Calculated properties

Calculations on tetragonal Sc$_{4}$FeAg$_{3}$ (space group P4/mmm, no. 123) with r2SCAN yield a total magnetic moment of 1.01 μB/formula unit.
Calculations on orthorhombic MnNiAu (space group Imm2, no. 44) with r2SCAN yield a total spin moment per formula unit of 0.00 μB.
Calculations on triclinic bismuth(III) azide (space group P$\bar{1}$, no. 2) with HSE06+D3 yield a magnetic moment of 0.00 μB per formula unit.
With HSEsol, we obtain for tetragonal Mg$_{3}$CdZn$_{12}$Te$_{16}$ (space group I$\bar{4}$m2, no. 119) a net magnetic moment of 0.00 μB per formula unit.
Calculations on monoclinic GaTi$_{2}$SiN$_{5}$ (space group P2/c, no. 13) with r2SCAN yield a magnetic moment of 0.00 μB/formula unit.
Calculations on Tm2CuO4 (space group P21/c) with r2SCAN+U (remark: 4f moments left out) yield a net magnetic moment of 0.00 μB/formula unit.
With r2SCAN+U+rVV10, we obtain for monoclinic TiTeCl$_{2}$ (space group C2/m, no. 12) a net moment per formula unit of 0.00 μB.
With r2SCAN+rVV10, we obtain for tetragonal BaMn$_{2}$Bi$_{2}$ (space group I4/mmm, no. 139) a net moment per formula unit of 0.00 μB.
Calculations on cubic lead nickel tungstate (space group Fm$\bar{3}$m, no. 225) with r2SCAN (remark: other calculations of this phase find no net moment) yield a total spin moment of 2.0 μB/formula unit.
Calculations on tetragonal MgIn$_{2}$GeN$_{4}$ (space group I$\bar{4}$2m, no. 121) with r2SCAN yield a total magnetic moment of 0.00 μB/formula unit.
With PBE, we obtain for rock-salt holmium monoarsenide (remark: other calculations of this phase find no net moment) a net moment per formula unit of 3.84 μB.
With PBEsol, we obtain for orthorhombic CoAg$_{2}$Cu (space group Ama2, no. 40) (remark: another spin order may be lower) a total spin moment per formula unit of 1.41 μB.
Calculations on triclinic nickelous nitrate (space group P$\bar{1}$, no. 2) with PBEsol yield a total spin moment of 0.00 μB per formula unit.
Calculations on trigonal NaScMgB$_{3}$ (space group P$\bar{3}$m1, no. 164) with r2SCAN+rVV10 yield a total magnetic moment of 0.00 μB per formula unit.
Calculations on tetragonal ScMn$_{2}$Al$_{5}$ (space group I4/mmm, no. 139) with SOGGA11 yield a magnetic moment per formula unit of 0.00 μB.
With r2SCAN, we obtain for orthorhombic ScWP (space group Pnma, no. 62) a net magnetic moment of 0.00 μB/formula unit.